Computed values

- CdGaSbTe in R3m, #160: DFT (LDA) lowest ω_opt(Γ) (< 0 if imaginary) 34.11 cm⁻¹
- Cr-Sn compound CrSn2 in I4/mmm, #139: DFT-PBEsol lowest ω_opt(Γ) (< 0 if imaginary) 137.9 cm⁻¹
- K2CdO2 in I4/mmm: MACE-MPA-0 (machine-learned potential) lowest ω_opt(Γ) (< 0 if imaginary) 81.84 cm⁻¹
- beryllium zinc mercury sulfide (Be2ZnHgS4) in P-42m, #111, (001) biaxial strain, ε = -1%: hybrid DFT (HSE06) lowest ω_opt(Γ) (< 0 if imaginary) 69.75 cm⁻¹
- Zn2Mg2SeTe3 in R3m, #160, under uniaxial strain of -2% in the [11-20] direction: DFT-PBEsol lowest ω_opt(Γ) (< 0 if imaginary) 27.02 cm⁻¹
- Zn-Co-Al compound ZnCo3Al2 in P4/mmm, #123: DFT-PBEsol lowest ω_opt(Γ) (< 0 if imaginary) 158.8 cm⁻¹, phonon contribution to the basal-plane electrical resistivity at room temperature 4.680 μΩ cm, phonon contribution to the c-axis resistivity at room temperature 6.664 μΩ cm, dimensionless electron–phonon coupling λ_el-ph 0.063, mean free path of electrons at room temperature 32.06 nm
- InGa2AlSb4 in P-42m, +2% biaxial strain in the (001) plane, other dimensions held: SevenNet-l3i5 (machine-learned potential) lowest ω_opt(Γ) (< 0 if imaginary) 47.00 cm⁻¹
- hafnium yttrium boride (HfYB4) in Pmmm, #47: hybrid DFT (HSE06) lowest ω_opt(Γ) (< 0 if imaginary) 182.5 cm⁻¹
- CuAl2AsS2 in I-4m2, on the lattice of CuGa2AsS2: N12 lowest ω_opt(Γ) (< 0 if imaginary) 76.05 cm⁻¹
- indium gallium aluminum arsenide (InGa2AlAs4) in Pmm2, #25, (100) biaxial strain, ε = +0.8%: SOGGA lowest ω_opt(Γ) (< 0 if imaginary) 50.03 cm⁻¹
- HfZrZnIn in P4mm, on the lattice of HfTiZnIn: hybrid DFT (HSE06) lowest ω_opt(Γ) (< 0 if imaginary) 103.4 cm⁻¹
- HfZrSe2Te2 in Cm, #8, +3% equibiaxial strain in (100), other strain components zero: rVV10 lowest ω_opt(Γ) (< 0 if imaginary) 50.85 cm⁻¹
- barium silver gold arsenide (Ba2AgAuAs2) in P-6m2, #187: PET-OMat-S (machine-learned potential) lowest ω_opt(Γ) (< 0 if imaginary) 52.25 cm⁻¹
- chromium nickel sulfide (CrNi3S4) in P-43m, #215: hybrid DFT (HSE06) lowest ω_opt(Γ) (< 0 if imaginary) 102.2 cm⁻¹
- HgCdSe2 in Pmc21: AM05 lowest ω_opt(Γ) (< 0 if imaginary) 20.08 cm⁻¹
- PbSi8C in R3m, #160: DFT (r2SCAN) lowest ω_opt(Γ) (< 0 if imaginary) 44.46 cm⁻¹